Computed values

r2SCAN meta-GGA predicts that the (10-10) surface of Mg3Rh2Cd3 [P-62m] has a specific surface energy of 0.93 J/m2. r2SCAN meta-GGA gives FeSb2O6(211) surface [P42/mnm] a specific surface energy of 1.02 J/m2. r2SCAN meta-GGA gives the (010) surface of Ru2Si [Pnma] a specific surface energy of 2.39 J/m2. r2SCAN meta-GGA predicts that CaNi2Ge2(103) surface [I4/mmm] (spin polarization neglected) has a specific surface energy of 1.05 J/m2. r2SCAN meta-GGA gives GdPd2Ag(100) surface [P4/mmm] a specific surface energy of 1.14 J/m2. r2SCAN meta-GGA gives the (0001) surface of SrNb4O8 [P63/mmc] a specific surface energy of 0.75 J/m2. r2SCAN meta-GGA gives Sr3In2Ge(021) surface [Cmcm] (Sr termination above SrGe and In) a specific surface energy of 0.70 J/m2. SevenNet-l3i5 (machine-learned potential) gives the (100) surface of Ni2CuAl [I-4m2] (3.6 Å film) a specific surface energy of 1.90 J/m2.